First-principles data

Q: What does r2SCAN+U give for Ba2MnF7 (I4cm)?
A: The cell volume V (Z = 4) is 624.4 Å³.

Task: estimate the DFT (LDA) result for rhombohedral Pd3Pb (R-3m).
Answer: unit cell volume (hexagonal axes) 192.7 Å³ and number of formula units Z 3

Task: estimate the r2SCAN+rVV10 result for monoclinic YbSbI6 (C2).
Answer: unit cell volume 659.7 Å³, number of atoms in the cell 16 and volume per atom 41.23 Å³

Q: What does AM05 give for tetragonal SnSi4Ge5 (I-4)?
A: The cell volume V is 460.2 Å³ and the number of formula units Z is 2.

Task: estimate the DFT-r2SCAN result for orthorhombic La2MgAl2 (Cmmm).
Answer: unit cell volume (10 atoms) 278.0 Å³ and volume per atom 27.80 Å³

Task: estimate the DFT (LDA) result for roquesite (CuInS2).
Answer: volume of the unit cell 324.7 Å³ and number of formula units Z 4

Task: estimate the DFT-PBE result for KReO4 (I41/a).
Answer: cell volume (24 atoms) 440.9 Å³ and volume per atom 18.37 Å³

Task: estimate the rev-vdW-DF2 result for AlCl3 (C2/m).
Answer: conventional cell volume 355.8 Å³, number of formula units Z 4 and volume per atom 22.24 Å³

Task: estimate the DFT-r2SCAN result for LuY2Rh3Pb3 (Amm2).
Answer: conventional cell volume (18 atoms) 387.0 Å³

Q: What does DFT-PBEsol give for tetragonal AuCuHgSnTe4 (I-4)?
A: The volume of the unit cell (16 atoms) is 494.2 Å³ and the volume per atom is 30.88 Å³.

Task: estimate the DFT-r2SCAN result for CaGeN2 (I-42d).
Answer: unit cell volume (Z = 4) 210.2 Å³

Task: estimate the SevenNet-l3i5 (machine-learned potential) result for rhombohedral TiRu4NiAl2 (R-3m).
Answer: unit cell volume (hexagonal axes, Z = 3) 327.5 Å³ and volume per atom 13.64 Å³

Q: What does r2SCAN+rVV10 give for tolovkite (IrSbS)?
A: The cell volume V is 221.8 Å³ and the number of formula units Z is 4.

Task: estimate the DFT-PBEsol result for hexagonal KBeSb (P-6m2).
Answer: unit-cell volume 81.42 Å³, number of atoms in the cell 3 and volume per atom 27.14 Å³

Task: estimate the DFT-r2SCAN result for LiAg2La3O6 (C2/m).
Answer: conventional cell volume 456.5 Å³ and number of atoms in the cell 24

Task: estimate the PET-MAD-S 1.6 (machine-learned potential) result for monoclinic SnGeO4 (P2_1/c).
Answer: volume of the conventional unit cell 117.5 Å³, number of atoms in the cell 12 and volume per atom 9.788 Å³

Task: estimate the MACE-MPA-0+D3(BJ) (machine-learned potential) result for monoclinic BaSrSc2Se6 (Cm).
Answer: unit cell volume 561.8 Å³ and number of formula units Z 2

Q: What does RPBE give for tetragonal Ti2MnRh (P4/mmm)?
A: The unit cell volume (Z = 1) is 57.15 Å³.

Q: What does MACE-MPA-0 (machine-learned potential) give for tetragonal BaNi2AsSb (I4mm)?
A: The unit cell volume is 220.0 Å³ and the number of formula units Z is 2.

Task: estimate the DFT-HSE06 result for monoclinic Ag4WO5 (C2/m).
Answer: unit cell volume 632.0 Å³, number of formula units Z 4 and volume per atom 15.80 Å³

Q: What does r2SCAN+D3(BJ) give for monoclinic Zr2S3Se (Pm)?
A: The cell volume V is 140.8 Å³, the number of atoms in the cell is 6 and the volume per atom is 23.47 Å³.

Q: What does r2SCAN+rVV10 give for monoclinic Mg3SeS2 (Cc)?
A: The unit cell volume (Z = 4) is 566.9 Å³.

Q: What does DFT-r2SCAN give for Ti3Zn3C (Fd-3m)?
A: The cell volume V (Z = 16) is 1520 Å³.

Q: What does DFT-PBEsol give for monoclinic ZrSc3Ag4Ga4 (C2/m)?
A: The unit cell volume is 428.8 Å³ and the number of atoms in the cell is 24.

Q: What does PBE0+SOC give for monoclinic Rb2Na4Ag2SO3 (Pm)?
A: The cell volume is 260.8 Å³, the number of formula units Z is 1 and the volume per atom is 21.74 Å³.

Q: What does DFT-HSE06 give for tetragonal TaAu3 (P4/mmm)?
A: The unit cell volume is 69.75 Å³, the number of atoms in the cell is 4 and the volume per atom is 17.44 Å³.

Task: estimate the DFT-PBEsol result for monoclinic Mg3La4Co2 (P2/m).
Answer: unit cell volume (9 atoms) 232.4 Å³ and volume per atom 25.82 Å³

Task: estimate the SevenNet-0 (machine-learned potential) result for tetragonal AlSb (P4_2/mnm).
Answer: unit cell volume (8 atoms) 253.1 Å³

Q: What does DFT-PBEsol give for monoclinic ScGa2AlO6 (Cm)?
A: The unit cell volume (20 atoms) is 204.9 Å³.

Task: estimate the DFT-PBEsol result for Al3B5N5As3 (P3m1).
Answer: volume of the conventional unit cell (16 atoms) 171.8 Å³ and volume per atom 10.74 Å³

Task: estimate the r2SCAN+D4 result for cubic AsBrCl4 (P-43m).
Answer: unit cell volume (6 atoms) 204.7 Å³ and volume per atom 34.11 Å³

Q: What does DFT-r2SCAN give for orthorhombic Sr3Cu4Ge4 (Immm)?
A: The unit cell volume is 458.9 Å³, the number of formula units Z is 2 and the volume per atom is 20.86 Å³.